First-principles data

formula  symmetry  theory  result
orthorhombic TaW3Mo4  Pmmm, no. 47  DFT (r2SCAN)  volume of the unit cell 127.8 Å³; number of atoms in the cell 8
Ti6In2N  P-3m1  hybrid DFT (HSE06)  volume of the conventional unit cell (9 atoms) 144.8 Å³; volume per atom 16.09 Å³
B1 InAs  -  PW91  cell volume (8 atoms) 190.3 Å³; volume per atom 23.79 Å³
tetragonal Ag5FI4  I4/mmm, no. 139  PET-MAD-S 1.6 (machine-learned potential)  conventional cell volume (20 atoms) 558.2 Å³
Si5Ge3Sn2  R3m  DFT (PBE)  cell volume V (hexagonal axes) 727.7 Å³; number of formula units Z 3
monoclinic Rh3Co3Ru2  P2/m, no. 10  DFT (r2SCAN)  unit cell volume (Z = 1) 103.9 Å³
La2PdZnSb2O2  P-4m2  WC  unit cell volume 164.1 Å³; number of formula units Z 1; volume per atom 20.51 Å³
orthorhombic Ta2NbSi  Ama2, no. 40  optB88-vdW  unit cell volume 269.3 Å³; number of formula units Z 4
YSe  P63mc  DFT (LDA)  volume of the conventional unit cell (4 atoms) 118.3 Å³
orthorhombic Ni5In2As  Pbam, no. 55  DFT (PBE)  conventional cell volume (Z = 2) 220.0 Å³; volume per atom 13.75 Å³
monoclinic LiVF6  C2/m, no. 12  DFT (r2SCAN)  unit cell volume (16 atoms) 202.3 Å³; volume per atom 12.64 Å³
monoclinic TiNiAl5  Cm, no. 8  HSEsol  cell volume V (Z = 2) 210.0 Å³
AgPSe2  C2/m  DFT (PBE)  unit-cell volume 390.3 Å³; number of formula units Z 4
monoclinic PbMnSi2O6  C2, no. 5  r2SCAN+U  conventional cell volume (Z = 4) 537.6 Å³
cubic ZrTiAl4  F-43m, no. 216  DFT (r2SCAN)  cell volume (24 atoms) 402.0 Å³
orthorhombic KAuSe  Cmcm, no. 63  PET-OMAD-S (machine-learned potential)  volume of the unit cell (12 atoms) 348.7 Å³